DFT results

beryllium aluminum niobium oxide Be2AlNbO6 in R-3, No. 148 / r2SCAN / unit cell volume (hexagonal axes): 267.9 Å³ / number of atoms in the cell: 30
PbCdSe2 in R3m / PBEsol / cell volume V (hexagonal axes): 394.8 Å³ / number of formula units Z: 3
Ir4Sb3AsS4 in R3, No. 146 / PET-OMat-S (machine-learned potential) / conventional cell volume (hexagonal axes, 36 atoms): 662.7 Å³
Bi2TeSe6 in C2 / r2SCAN+rVV10 / cell volume V (144 atoms): 4081 Å³ / volume per atom: 28.34 Å³
intermetallic Pt8Zn in P-3m1, No. 164 / r2SCAN / volume of the unit cell (36 atoms): 542.5 Å³ / volume per atom: 15.07 Å³
YbCd in Pm-3m / r2SCAN / cell volume V: 52.44 Å³ / number of formula units Z: 1
intermetallic NaRhGa in P4/nmm, No. 129 / HSE06 / volume of the conventional unit cell (Z = 2): 126.1 Å³ / volume per atom: 21.02 Å³
15R-SiC / PBEsol / volume of the conventional unit cell (hexagonal axes, Z = 15): 310.0 Å³
rubidium neptunium fluoride Rb2NpF6 in P-31m, No. 162 / r2SCAN+U / cell volume (9 atoms): 197.4 Å³
BiAlO3 in Cm / MACE-MPA-0 (machine-learned potential) / volume of the conventional unit cell (Z = 4): 270.0 Å³
ZnAs in Pbca / r2SCAN0 / unit cell volume (Z = 8): 309.3 Å³
GeSiAs in R-3m, No. 166 / r2SCAN+D4 / unit cell volume (hexagonal axes): 408.8 Å³ / number of atoms in the cell: 18
magnesium tantalum oxide Mg2Ta2O7 in Fd-3m, No. 227 / r2SCAN / unit cell volume (Z = 8): 1059 Å³
titanium gallium germanide TiGa2Ge in I4/mmm, No. 139 / r2SCAN / volume of the conventional unit cell: 124.5 Å³ / number of formula units Z: 2 / volume per atom: 15.56 Å³
ZrSnS2Se2 in Pm / PET-OMat-S+D3(BJ) (machine-learned potential) / unit cell volume (6 atoms): 143.3 Å³
CsCl-type CoSi in Pm-3m, No. 221 / r2SCAN / cell volume V: 21.09 Å³ / number of atoms in the cell: 2